crystal; symmetry; theory; lowest zone-center optical phonon frequency [cm⁻¹]
orthorhombic FeTi6SbO16; Pmmm; r2SCAN+U; 54
orthorhombic CrVO4; Cmcm; r2SCAN+U; 168